DFT results

BaAl₂Ge₂ in I4/mmm was studied in DFT (PBEsol), where its λ⟨ω²⟩ equals 113 meV² and its logarithmic average phonon frequency ω_log equals 12.2 meV.

Within DFT (PBEsol), Ti₂Ir in I4/mmm is found to have a λ⟨ω²⟩ of 118 meV² and a logarithmic average phonon frequency ω_log of 23.6 meV.

Within DFT (PBEsol), Ti2Ag in I4/mmm is found to have a λ⟨ω²⟩ of 157 meV² and a logarithmic average phonon frequency ω_log of 16.4 meV.

Within DFT (PBEsol), ThAg₂ in P6/mmm is found to have a λ⟨ω²⟩ of 28 meV² and a logarithmic average phonon frequency ω_log of 8.2 meV.

B1 ThSe was studied in DFT (PBEsol), where its λ⟨ω²⟩ equals 38 meV² and its logarithmic average phonon frequency ω_log equals 6.0 meV.